When Ag2 Fe1 Ga1 O4 (space group P-3m1) is calculated with HSE06, the theoretical least direct gap is 2.29 eV.
When SrVO3 (space group P4/mbm) is calculated with HSE06, the theoretical least direct gap is 1.51 eV.
We ran HSE06 on Be1 S1 (space group R3m) and found that its theoretical least direct gap is 5.22 eV and its theoretical band gap with spin-orbit coupling is 4.07 eV. Experiment gives Be1 S1 (F-43m) a band gap of 5.5 eV.
When orthorhombic FeTe2 (r²SCAN-relaxed geometry) is calculated with HSE06, the theoretical least direct gap is 1.47 eV.
When zinc-blende BSb is calculated with HSE06, the theoretical least direct gap is 3.46 eV and the theoretical band gap with spin-orbit coupling is 1.13 eV.
When Co1 Nb1 O6 Sr2 (space group Fm-3m) is calculated with HSE06, the theoretical least direct gap is 3.79 eV and the theoretical band gap with spin-orbit coupling is 3.76 eV.
We ran HSE06 on tetragonal NaAlH4 and found that its theoretical least direct gap is 5.93 eV.
When CuTi3V2(PO4)6 (space group P1) is calculated with HSE06, the theoretical least direct gap is 1.65 eV.
We ran r2SCAN on Ba2 O6 Sr1 U1 (space group Fm-3m) and found that its theoretical least direct gap is 2.52 eV and its theoretical band gap with spin-orbit coupling is 2.18 eV.
We ran HSE06 on C16H28N6O16U2 (space group P-1) and found that its theoretical least direct gap is 3.53 eV, its theoretical band gap with spin-orbit coupling is 3.32 eV and its theoretical least direct gap with spin-orbit coupling is 3.32 eV.
We ran HSE06 on Br6 Cs2 In1 Rb3 (space group C2/m) and found that its theoretical least direct gap is 4.17 eV and its theoretical band gap with spin-orbit coupling is 4.04 eV.
When Ca1 O7 Ti2 Zn2 (space group Imm2) is calculated with HSE06, the theoretical least direct gap is 4.85 eV and the theoretical band gap with spin-orbit coupling is 4.31 eV.
When Bi1 O6 Rb3 Sb2 (space group P-3m1) is calculated with HSE06, the theoretical least direct gap is 2.43 eV, the theoretical band gap with spin-orbit coupling is 1.77 eV and the theoretical least direct gap with spin-orbit coupling is 1.77 eV.
When As1 Fr1 Ni1 O4 (space group R-3) is calculated with HSE06, the theoretical least direct gap is 4.44 eV and the theoretical band gap with spin-orbit coupling is 4.44 eV.
We ran HSE06 on Tl2CdI2Cl2 (space group I4/mmm) and found that its theoretical least direct gap is 3.41 eV, its theoretical band gap with spin-orbit coupling is 2.75 eV and its theoretical least direct gap with spin-orbit coupling is 3.03 eV.
We ran HSE06 on In1 Se8 Ti5 (space group C2/m) and found that its theoretical least direct gap is 0.62 eV.
We ran HSE06 on Y3GaTe6 (space group Cmc21) and found that its theoretical least direct gap is 1.54 eV.
When C20H24As2Cl2O4S4 (space group P-1) is calculated with HSE06, the theoretical least direct gap is 3.26 eV and the theoretical band gap with spin-orbit coupling is 3.26 eV.
When As2SO6 (space group P21212) is calculated with r²SCAN+rVV10, the theoretical least direct gap is 5.07 eV.
When Rb2 S2 Se1 Ti1 (space group P-1) is calculated with HSE06, the theoretical least direct gap is 2.38 eV and the theoretical band gap with spin-orbit coupling is 2.34 eV.
We ran HSE06 on UPu2N4 (space group Pbam) and found that its theoretical least direct gap is 1.17 eV.
When Bi1 Fr1 Pb1 (space group Imm2) is calculated with HSE06, the theoretical least direct gap is 0.82 eV, the theoretical band gap with spin-orbit coupling is 0.62 eV and the theoretical least direct gap with spin-orbit coupling is 0.67 eV.
When Br2 Cl3 Cs6 F1 (space group C2/m) is calculated with HSE06, the theoretical least direct gap is 5.80 eV, the theoretical band gap with spin-orbit coupling is 5.66 eV and the theoretical least direct gap with spin-orbit coupling is 5.66 eV.
We ran r2SCAN on Cr4 Cu3 La1 O12 (space group Im-3) and found that its theoretical least direct gap is 0.50 eV and its theoretical band gap with spin-orbit coupling is 0.35 eV.